Calculated properties

DFT-r2SCAN predicts that cubic Mg1 S1 (F-43m) has a conventional cell volume of 180.6 Å³ and a number of formula units Z of 4.
PET-MAD-S 1.6 (machine-learned potential) predicts that tetragonal Hf1 Ti2 Zn1 (P4/mmm) has a conventional cell volume (4 atoms) of 69.26 Å³.
mBEEF gives rhombohedral Cu3 Ge1 Mg3 (R-3m) a conventional cell volume (hexagonal axes, 21 atoms) of 342.4 Å³ and a volume per atom of 16.30 Å³.
PET-MAD-S 1.6+D3(BJ) (machine-learned potential) predicts that trigonal Cd1 S1 (P3₂21) (remark: doubtful) has a conventional cell volume (6 atoms) of 119.1 Å³.
PET-OMat-S (machine-learned potential) gives orthorhombic Si2 Ti1 Zr1 (Pmn2₁) a conventional cell volume of 131.0 Å³ and a number of formula units Z of 2.
HSEsol gives Tl2TeCl6 (Fm-3m) a conventional cell volume (Z = 4) of 1010 Å³.
DFT-r2SCAN predicts that orthorhombic Cs1 Ga1 H4 (Pnma) has a conventional cell volume of 463.0 Å³ and a number of atoms in the cell of 24.
DFT-PBEsol gives monoclinic Al4 Co3 (C2/m) a conventional cell volume of 192.6 Å³ and a number of atoms in the cell of 14.
DFT (LDA) gives B2 YRh (Pm-3m) a conventional cell volume (Z = 1) of 37.60 Å³.
DFT-PBE gives rock-salt InN a conventional cell volume (Z = 4) of 104.4 Å³.
DFT-r2SCAN gives orthorhombic La3 Ni2 Pd2 Si4 (Immm) a conventional cell volume (22 atoms) of 428.8 Å³.
PET-OMat-S (machine-learned potential) predicts that tetragonal B2 In3 Sb5 (I-4m2) has a conventional cell volume of 565.1 Å³ and a number of formula units Z of 2.
PET-MAD-S 1.6+D3(BJ) (machine-learned potential) predicts that laitakarite (Bi₄Se₃) (R-3m) has a conventional cell volume (hexagonal axes, Z = 3) of 647.5 Å³ and a volume per atom of 30.83 Å³.
DFT-HSE06 gives tetragonal Cl4 Co1 Cu2 (I-42m) a conventional cell volume of 318.4 Å³ and a number of formula units Z of 2.
PET-OMat-S (machine-learned potential) predicts that orthorhombic Br1 I2 K2 Na1 (Immm) has a conventional cell volume of 482.0 Å³, a number of atoms in the cell of 12 and a volume per atom of 40.16 Å³.
DFT-PBEsol gives orthorhombic Al1 O1 Sc3 (Cmmm) a conventional cell volume (Z = 4) of 331.1 Å³.
DFT (LDA) predicts that cubic Bi1 In1 (Fm-3m) has a conventional cell volume (8 atoms) of 234.1 Å³.
r2SCAN+U predicts that tetragonal Co1 Fe1 O6 Pa1 (P4₂nm) has a conventional cell volume of 206.8 Å³ and a number of formula units Z of 2.
vdW-DF3-opt2 predicts that Nb₂CAs MAX phase has a conventional cell volume of 114.1 Å³ and a number of atoms in the cell of 8.
DFT-PBEsol gives MgAg2GeTe4 (I-42m) a conventional cell volume (Z = 2) of 498.0 Å³ and a volume per atom of 31.13 Å³.
DFT-r2SCAN gives ScGaHfO5 (C2/c) a conventional cell volume (Z = 8) of 760.3 Å³.
DFT-PBE gives Pd2GeSi (Pmn21) a conventional cell volume of 126.5 Å³ and a number of formula units Z of 2.
DFT-PBE predicts that hexagonal Cs1 Se2 Y1 (P6₃/mmc) has a conventional cell volume (Z = 2) of 263.4 Å³.
DFT-r2SCAN predicts that rhombohedral C2 N2 Ni1 Sr1 (R-3m) has a conventional cell volume (hexagonal axes) of 359.1 Å³ and a number of atoms in the cell of 18.
WC predicts that tetragonal Hf1 Nb1 O6 Sr2 (P4/mmm) has a conventional cell volume of 134.3 Å³ and a number of formula units Z of 1.
DFT-PBEsol gives tetragonal As4 Ga5 Sb1 (I-4m2) a conventional cell volume of 475.7 Å³ and a number of formula units Z of 2.
Stillinger-Weber (force field) predicts that trigonal Cd1 S6 Te2 Zn7 (P3m1) has a conventional cell volume (16 atoms) of 363.7 Å³.
DFT-r2SCAN predicts that Ba2Pt2Au (C2/c) has a conventional cell volume (20 atoms) of 520.0 Å³.
PET-MAD-S 1.6 (machine-learned potential) predicts that Li3ScAs2 (P-3m1) has a conventional cell volume (Z = 1) of 95.55 Å³.
PET-OMAD-S (machine-learned potential) predicts that orthorhombic Rb1 Sb1 (P2₁2₁2₁) has a conventional cell volume of 668.6 Å³, a number of formula units Z of 8 and a volume per atom of 41.79 Å³.
DFT-r2SCAN gives monoclinic Ge1 Mg2 N4 Si1 (Pc) a conventional cell volume of 178.4 Å³, a number of formula units Z of 2 and a volume per atom of 11.15 Å³.
DFT-r2SCAN predicts that cubic Br3 Cs1 Hg1 (Pm-3m) (remark: doubtful) has a conventional cell volume of 176.5 Å³, a number of atoms in the cell of 5 and a volume per atom of 35.29 Å³.